Computed values

Compound & Symmetry & Theory & Result \\
\hline
cubic BiK₃Te₄ & I-43m & DFT-LDA & volume of the unit cell 544.1 Å³; number of formula units Z 2 \\
trigonal Cu₂Ni₂Ge & P-3m1 & r²SCAN & unit cell volume 63.86 Å³; number of atoms in the cell 5; volume per atom 12.77 Å³ \\
cubic CdUSr₂O₆ & Fm-3m & CHGNet 0.3.0 (machine-learned potential) & cell volume V 639.6 Å³; number of formula units Z 4 \\
orthorhombic Co₄NbB₂ & Cmmm & r²SCAN & volume of the unit cell (Z = 2) 139.2 Å³ \\
Li2Cd3GeTe3Se2S & P1 & r²SCAN+rVV10 & unit cell volume 324.1 Å³; number of formula units Z 1; volume per atom 27.01 Å³ \\
fcc lanthanum trihydride & - & PET-OMat-S (machine-learned potential) & unit cell volume (16 atoms) 172.8 Å³ \\
half-Heusler sodium zinc antimonide & - & r²SCAN & unit cell volume 276.5 Å³; number of atoms in the cell 12 \\
Ba2MnFeO5 & Aem2 & PBE+U & volume of the conventional unit cell 528.5 Å³; number of formula units Z 4 \\
tetragonal Pt₃RhSr₂Sb₄ & P-4m2 & r²SCAN & unit cell volume (10 atoms) 231.4 Å³ \\
rhombohedral Np₃UTl₃S₈ & R-3m & r²SCAN+rVV10 & cell volume V (hexagonal axes) 1283 Å³; number of formula units Z 3; volume per atom 28.52 Å³ \\
tetragonal SnTiBa₂O₆ & P4/mmm & GGA-PBEsol & volume of the unit cell (Z = 1) 134.0 Å³ \\
hcp nickel & P6₃/mmc & GGA-PBEsol & unit cell volume 20.80 Å³; number of atoms in the cell 2 \\
rhombohedral Al₂InBP₄ & R3m & GFN1-xTB (tight binding) & cell volume V (hexagonal axes, 24 atoms) 488.4 Å³ \\
hexagonal WZrN₂ & P-6 & PET-MAD-S 1.6 (machine-learned potential) & conventional cell volume (12 atoms) 141.3 Å³ \\
POCl3 & Pnma & r²SCAN+D4 & conventional cell volume 514.0 Å³; number of atoms in the cell 20 \\
tetragonal In₅RhSc & P4/mmm & r²SCAN & unit cell volume 152.5 Å³; number of atoms in the cell 7; volume per atom 21.78 Å³ \\
tetragonal CoHgBr₄ & P-42c & r²SCAN+U+rVV10 & unit-cell volume 371.8 Å³; number of formula units Z 2 \\
rhombohedral In₂Zn₂MgO₆ & R3m & HSE & cell volume (hexagonal axes, 33 atoms) 419.8 Å³; volume per atom 12.72 Å³ \\
rhombohedral aluminum hydride & R-3c & rVV10 & conventional cell volume (hexagonal axes, 24 atoms) 207.4 Å³ \\
orthorhombic SnSSe & Pccm & PBEsol+D3(BJ) & unit cell volume 328.9 Å³; number of formula units Z 4 \\
rhombohedral GaZnPdBa & R3m & r²SCAN & unit-cell volume (hexagonal axes, 12 atoms) 295.2 Å³ \\
trigonal GaCoBiO₆ & P321 & r²SCAN+U+rVV10 & cell volume (Z = 3) 284.3 Å³ \\
hexagonal GaSc₅N₆ & P-6m2 & GGA-PBEsol & unit cell volume (Z = 1) 153.6 Å³ \\
trigonal YLi₃Sb₂ & P-3m1 & r²SCAN & cell volume V (6 atoms) 128.0 Å³; volume per atom 21.33 Å³ \\
FeSO4·5H2O & P-1 & r²SCAN+rVV10 & unit cell volume (42 atoms) 352.8 Å³ \\
γ-copper(I) bromide & F-43m & optB86b-vdW & conventional cell volume (Z = 4) 181.7 Å³; volume per atom 22.71 Å³ \\
rhombohedral hafnium diselenide & R-3m & HSE06+D3(BJ) & conventional cell volume (hexagonal axes, 9 atoms) 219.2 Å³ \\
triclinic Fe₃Sm₄GeO₁₂ & P1 & HSE & conventional cell volume (Z = 2) 543.6 Å³ \\
tetragonal Au₂Pd₄PtNi & I4/mmm & r²SCAN & unit cell volume (Z = 2) 242.8 Å³ \\
rhombohedral SnGeSi₆ & R3 & GFN1-xTB (tight binding) & cell volume (hexagonal axes) 502.7 Å³; number of formula units Z 3 \\
monoclinic SnMgLi₂Te₄ & P2/m & vdW-DF2 & cell volume (Z = 1) 239.7 Å³ \\
Ga2Al2B3N7 & R3m & GGA-PBEsol & cell volume V (hexagonal axes, 42 atoms) 367.0 Å³; volume per atom 8.739 Å³ \\